DFT results

* Zr3Fe2Co (P4/mmm): DFT (PBEsol) unit-cell volume 92.04 Å³, number of atoms in the cell 6
* TcOCl₂·2H₂O (No. 12): r2SCAN+rVV10 unit-cell volume 244.8 Å³, number of atoms in the cell 20
* CaMgCu (P4/nmm): DFT (PBEsol) unit-cell volume (Z = 2) 134.7 Å³
* V₅Si (No. 65): SOGGA unit-cell volume (12 atoms) 152.5 Å³, volume per atom 12.71 Å³
* ZrVSiN (No. 160): WC unit-cell volume (hexagonal axes, Z = 3) 160.1 Å³
* AgAlS2 (P63/mmc): mBEEF unit-cell volume (8 atoms) 158.0 Å³
* PdNi₃Ge₂Si₂ (No. 6): DFT (PBEsol) unit-cell volume 105.7 Å³, number of formula units Z 1, volume per atom 13.21 Å³
* AgAl₆ (No. 12): r2SCAN+SOC unit-cell volume 226.6 Å³, number of atoms in the cell 14, volume per atom 16.18 Å³
* Ba5SrLa2Zn8 (I4/mmm): DFT (r2SCAN) unit-cell volume 998.9 Å³, number of formula units Z 2
* Mg₃BeCd₂Se₆ (No. 1): DFT (r2SCAN) unit-cell volume (12 atoms) 303.0 Å³
* Hf5Os4Co (P4/mmm): vdW-DF3-opt2 unit-cell volume 166.6 Å³, number of formula units Z 1
* SnIrSe (No. 14): DFT (r2SCAN) unit-cell volume (Z = 4) 244.4 Å³
* Cd₃Mg₂STe₄ (No. 160): DFT (PBEsol) unit-cell volume (hexagonal axes, 30 atoms) 950.8 Å³
* lanthanum monosilicide (No. 63): DFT (r2SCAN) unit-cell volume 412.8 Å³, number of atoms in the cell 16
* SnHgZn₂S₄ (No. 121): DFT (r2SCAN) unit-cell volume (Z = 2) 386.1 Å³, volume per atom 24.13 Å³
* HfNbSi4 (F222): DFT (PBE) unit-cell volume 369.7 Å³, number of formula units Z 4
* C₃Si₃N₈ (No. 6): PET-MAD-S 1.6 (machine-learned potential) unit-cell volume (Z = 1) 114.9 Å³
* MgHfIrAl (No. 216): hybrid DFT (HSE06) unit-cell volume (16 atoms) 259.9 Å³
* Ni₅Cr₂O₈ (No. 2): r2SCAN+U unit-cell volume 144.1 Å³, number of formula units Z 1
* NbNi₂Te₃ (No. 11): r2SCAN+rVV10 unit-cell volume 273.6 Å³, number of atoms in the cell 12
* BaSr₃Mg₂As₄ (No. 8): MACE-MPA-0 (machine-learned potential) unit-cell volume (20 atoms) 601.8 Å³, volume per atom 30.09 Å³
* NbPdS3 (P-31m): r2SCAN+rVV10 unit-cell volume 179.8 Å³, number of atoms in the cell 10
* TiTaP (No. 189): DFT (r2SCAN) unit-cell volume (9 atoms) 137.4 Å³, volume per atom 15.27 Å³
* SrSb (P-62m): r2SCAN+rVV10 unit-cell volume (Z = 6) 445.1 Å³
* Mn₃Ni₁₂As (No. 229): DFT (r2SCAN) unit-cell volume 357.8 Å³, number of atoms in the cell 32
* VMoN2 (P-6m2): PET-OMAD-S (machine-learned potential) unit-cell volume (Z = 2) 72.87 Å³
* Ag₂Cu₄AsPS₈ (No. 6): DFT (PBEsol) unit-cell volume 295.1 Å³, number of formula units Z 1
* K₃O₄Br (No. 139): hybrid DFT (HSE06) unit-cell volume (Z = 2) 369.0 Å³, volume per atom 23.06 Å³
* Sc₃AlSi₂ (No. 71): DFT (r2SCAN) unit-cell volume (12 atoms) 225.1 Å³
* TiAs2O6Br2 (P-3): HSE06+D3(BJ) unit-cell volume (11 atoms) 179.2 Å³
* NiRh₂ (No. 71): DFT (r2SCAN) unit-cell volume 77.04 Å³, number of atoms in the cell 6
* Ta2VO6 (P42/mnm): r2SCAN+U unit-cell volume (Z = 2) 209.0 Å³